Calculated properties

When the (10-10) surface of Ba2CrNbO6 (space group P63/mmc) (ending in 2 O over half a plane of Ba2Cr4O2 and 4 O) is calculated with r2SCAN+U, the local magnetic moment of the topmost Cr atoms is 2.25 Bohr magnetons.